DFT results

When Ag<sub>2</sub>BeGeO<sub>4</sub> (space group I-4) is calculated with r²SCAN, the Ag RMS displacement per axis at 0 K is 0.048 angstrom, the Be RMS displacement per axis at 0 K is 0.060 angstrom, the Ge RMS displacement per axis at 0 K is 0.036 angstrom and the O RMS displacement per axis at 0 K is 0.058 angstrom. When scandium oxysulfide (Sc<sub>2</sub>O<sub>2</sub>S) (space group P-3m1) is calculated with r²SCAN, the Sc RMS displacement per axis at 0 K is 0.041 angstrom, the O RMS displacement per axis at 0 K is 0.053 angstrom and the S RMS displacement per axis at 0 K is 0.048 angstrom. When PtSSi (space group Pca2<sub>1</sub>) is calculated with r²SCAN, the Pt RMS displacement per axis at 0 K is 0.026 angstrom, the Si RMS displacement per axis at 0 K is 0.043 angstrom and the S RMS displacement per axis at 0 K is 0.043 angstrom. We ran r²SCAN on heazlewoodite (trinickel disulfide) and found that its Ni RMS displacement per axis at 0 K is 0.041 angstrom and its S RMS displacement per axis at 0 K is 0.045 angstrom. We ran r²SCAN+U on BaMn<sub>3</sub>O<sub>14</sub>P<sub>4</sub> (space group P2<sub>1</sub>/c) and found that its Ba RMS displacement per axis at 0 K is 0.039 angstrom, its Mn RMS displacement per axis at 0 K is 0.045 angstrom, its P RMS displacement per axis at 0 K is 0.041 angstrom and its O RMS displacement per axis at 0 K is 0.059 angstrom. When O<sub>6</sub>RhSc<sub>3</sub> (space group R-3) is calculated with r²SCAN, the Sc RMS displacement per axis at 0 K is 0.040 angstrom, the Rh RMS displacement per axis at 0 K is 0.030 angstrom and the O RMS displacement per axis at 0 K is 0.053 angstrom. When Al<sub>10</sub>MgO<sub>16</sub> (space group R3m) is calculated with r²SCAN, the Mg RMS displacement per axis at 0 K is 0.046 angstrom, the Al RMS displacement per axis at 0 K is 0.042 angstrom and the O RMS displacement per axis at 0 K is 0.049 angstrom. We ran r²SCAN on ordered Mg<sub>0.5</sub>Zn<sub>0.5</sub>TiO<sub>3</sub> (space group R3) and found that its Mg RMS displacement per axis at 0 K is 0.050 angstrom, its Zn RMS displacement per axis at 0 K is 0.043 angstrom, its Ti RMS displacement per axis at 0 K is 0.038 angstrom and its O RMS displacement per axis at 0 K is 0.053 angstrom. When marcasite-type ruthenium dinitride is calculated with r²SCAN, the Ru RMS displacement per axis at 0 K is 0.030 angstrom and the N RMS displacement per axis at 0 K is 0.049 angstrom.